Calculated properties

Compound & Space group & Theory & Remark & Unit cell volume [Å³] & Number of formula units Z \\
\hline
Fe3SSe2 & P63/mmc & MACE-MPA-0 (machine-learned potential) & doubtful: it relaxed to a cell whose proportions differ from the given one's by over 8% & 210.5 & 2 \\